{"compound": "CaAgBiF6", "space_group": "P42nm, No. 102", "method": "r²SCAN", "average Ag Bader charge [e]": 0.80, "average Ca Bader charge [e]": 1.69, "average Bi Bader charge [e]": 2.26, "average F Bader charge [e]": -0.79}